Crystal & Symmetry & Case & Method & Remark & Result \\
\hline
Ag$_2$PdSnF$_8$ & P-1, no. 2 & - & r²SCAN & - & stiffness matrix element C$_{45}$ -7.8 GPa; stiffness matrix element C$_{46}$ 0.0 GPa; stiffness matrix element C$_{56}$ -4.6 GPa \\
HZO (HfZrO$_4$) & Pc, no. 7 & gallium atom occupying a hafnium lattice site adjacent to an aluminum atom occupying a hafnium lattice site, ordered alloy & PBE0 & the host may rearrange around Al_Hf–Ga_Hf(0) & association energy for Al$_{Hf}^{×}$ + Ga$_{Hf}^{×}$ → (Al$_{Hf}$–Ga$_{Hf}$)$^{×}$ (positive means attraction) 1.69 eV \\
Sc2RhCuGa4 & Amm2 & - & r²SCAN & - & first-neighbor distance r(Cu–Ga) 2.49 Å; first-neighbor distance r(Rh–Ga) 2.53 Å; first-neighbor distance r(Sc–Rh) 2.75 Å; first-neighbor distance r(Sc–Cu) 2.77 Å \\
FePd$_6$Cu & P4/mmm, no. 123 & - & PBEsol & - & density of states within about 0.2 eV of the Fermi energy 1.028 states/eV per atom; degree of spin polarisation around E$_F$ -20.77 %; maximum spin magnetic moment on a single atom 3.205 μ_B; magnetocrystalline anisotropy energy E$_{MCA}$ (positive favors an easy axis) -0.009 meV atom⁻¹; magneto-crystalline anisotropy energy (MAE) per volume (positive values favour an easy axis) -0.102 MJ/m³; orbital contribution to the magnetic moment of the most magnetic element 0.071 μ_B \\
Ba$_2$SnTe$_3$ & P-3m1, no. 164 & - & r2SCAN+rVV10 & - & incompressibility 36 GPa \\
Na3Ca2NbO6 & Fddd & - & r2SCAN shifted to the HSE06 gap & - & refractive index along the a axis at 589 nm 1.88; n$_b$(589 nm) 1.90; refractive index n$_c$ at 589 nm 1.91 \\
Ag$_5$Pt & Pmmm, no. 47 & - & HSE06 & - & calculated band gap 0.00 eV \\
SrLaRu$_2$Si$_2$ & P4mm, no. 99 & - & r²SCAN & - & ⟨q$_{Bader}$⟩(Sr) 1.28 e; ⟨q$_{Bader}$⟩(La) 1.25 e; ⟨q$_{Bader}$⟩(Ru) -0.99 e; ⟨q$_{Bader}$⟩(Si) -0.27 e \\
K2GeSe3 & P-1 & Al on Ge's site & r2SCAN+rVV10 with HSE06 band edges & further charges may be stable & zero-phonon line (ZPL) for electron capture at q = 0 1.44 eV; Franck–Condon shift for electron capture at charge 0 0.65 eV; mean energy of the phonons coupled to electron capture by a center of charge 0 23 meV; lower bound on the electron–phonon coupling strength (Huang–Rhys S) for electron capture at defect charge 0 28.1; classical activation energy for non-radiative electron capture by a centre of charge 0 0.24 eV; luminescence band maximum for radiative capture of an electron by the defect with charge 0 0.79 eV \\
MgCdBr$_4$ & C2/m, no. 12 & - & r2SCAN+rVV10 & - & hole DOS mass m$_{dh}$ 3.8 mₑ; effective density of states at the valence band edge at 300 K 1.9e+20 cm⁻³; energy separation ΔE to the next valence band 0.02 eV \\
Ti2WMoCo8 & P3m1 & - & PBEsol+DMFT & - & largest long-lived d-shell local moment in the paramagnetic state 0.402 μ_B; instantaneous d-shell moment (maximum over sites) 1.793 μ_B; mass enhancement factor 1.510 \\
Ba$_2$SiGeO$_6$ & P2$_1$, no. 4 & - & EV93 & - & average high-frequency dielectric constant 3.029; polarization-averaged long-wavelength refractive index 1.740 \\